Simulation summary

tetragonal CdZr(AsO4)2 (I-4m2, no. 119) was studied in HSE06, where its theoretical band gap Eg equals 5.30 eV.
anti-Ruddlesden-Popper Ba4Sb2O (I4/mmm) was studied in r²SCAN+rVV10, where its density ρ equals 5.35 g/cc, its E_compound − E_competing phases equals -62 meV per atom and its E_coh equals 4.29 eV atom⁻¹.
hexagonal sodium phosphide (P6_3/mmc, no. 194) was studied in r²SCAN (remark: without LO-TO splitting), where its highest optical phonon frequency at Γ equals 238 1/cm.
monoclinic La8Mg3Al2Si7 (Pm, no. 6) was studied in r²SCAN+rVV10, where its enthalpy of formation equals -0.68 eV atom⁻¹.